## Cu₂AuSn (Fm3̄m)
SevenNet-l3i5 (machine-learned potential) results
conventional cell volume (Z = 4): 259.0 Å³

## LaScO₂Se (Cmcm)
DFT-PBEsol results
conventional cell volume: 350.6 Å³
number of formula units Z: 4
volume per atom: 17.53 Å³

## Sc4GaAlN2 (P-6m2)
DFT-PBEsol results
conventional cell volume: 124.9 Å³
number of formula units Z: 1
volume per atom: 15.61 Å³

## V₄Ga₃Si₅ (P1)
DFT-PBEsol results
conventional cell volume (Z = 1): 180.8 Å³
volume per atom: 15.07 Å³

## AlCl4 (P-1)
r²SCAN+rVV10 results
conventional cell volume: 266.3 Å³
number of formula units Z: 2

## Ir4Zn3Si (Im-3m)
DFT-r2SCAN results
conventional cell volume: 212.6 Å³
number of atoms in the cell: 16

## Sn₂GeSi₂C (Cm)
DFT-r2SCAN results
conventional cell volume: 252.7 Å³
number of atoms in the cell: 12
volume per atom: 21.06 Å³

## HfZr₂NbO₈ (Pmm2)
DFT-PBEsol results
conventional cell volume: 129.8 Å³
number of formula units Z: 1

## Ba2CaTc2N6 (C2/m)
DFT-r2SCAN results
conventional cell volume (Z = 2): 401.5 Å³
volume per atom: 18.25 Å³

## NaCl-type ZnS
SCAN results
conventional cell volume (Z = 4): 129.3 Å³

## LuNi₂B₂C (I4/mmm)
PET-OMAD-S (machine-learned potential) results
conventional cell volume (12 atoms): 123.3 Å³

## Tb₄Fe₂Ni₂C₄H (P4₂/mmc)
DFT-r2SCAN results
conventional cell volume: 373.4 Å³
number of formula units Z: 2
volume per atom: 14.36 Å³

## CaY₂Zn₂Au (I4mm)
DFT-r2SCAN results
conventional cell volume (24 atoms): 557.3 Å³

## La2Sn2Ge (Cmcm)
DFT-PBEsol results
conventional cell volume (20 atoms): 564.4 Å³

## MgRh₂B₂ (C2/c)
DFT-r2SCAN results
conventional cell volume: 286.8 Å³
number of atoms in the cell: 20
volume per atom: 14.34 Å³

## ordered Si₀.₅Ge₀.₂₅Sn₀.₂₅ (Cm)
DFT-PBEsol results
conventional cell volume: 574.2 Å³
number of atoms in the cell: 24

## NbW₂SiGe₅ (Cm)
PET-OMat-S (machine-learned potential) results
conventional cell volume: 279.2 Å³
number of formula units Z: 2

## kesterite-type Cu₂HgSnSe₄
DFT-r2SCAN results
conventional cell volume: 395.4 Å³
number of atoms in the cell: 16
volume per atom: 24.71 Å³

## HfTaAl₂ (P4/mmm)
DFT-r2SCAN results
conventional cell volume: 70.00 Å³
number of atoms in the cell: 4
volume per atom: 17.50 Å³

## Mn₃O₄ (Fd3̄m)
DFT-r2SCAN results
remark: doubtful
conventional cell volume (56 atoms): 621.2 Å³

## Th6Mn23-type Y₆Fe₂₃
DFT-r2SCAN results
conventional cell volume (Z = 4): 1771 Å³

## ordered GaP₀.₂₅As₀.₇₅ (R3m)
PET-MAD-S 1.6 (machine-learned potential) results
conventional cell volume (hexagonal axes, 24 atoms): 531.3 Å³

## KNbO3 (R-3)
PET-OMAD-S (machine-learned potential) results
conventional cell volume (hexagonal axes): 451.2 Å³
number of formula units Z: 6
volume per atom: 15.04 Å³

## Ga5Al2NAs6 (Cm)
GFN1-xTB (tight binding) results
remark: doubtful
conventional cell volume: 608.7 Å³
number of formula units Z: 2
volume per atom: 21.74 Å³